Computed values

Calculations on Cs2 F6 Tl1 V1 in #166 with r2SCAN + spin-orbit coupling yield a spin magnetization μ₀M of 0.12 T.
Calculations on Co1 Ni9 Pt2 in #123 with r2SCAN + spin-orbit coupling yield a spin magnetization μ₀M of 0.82 T.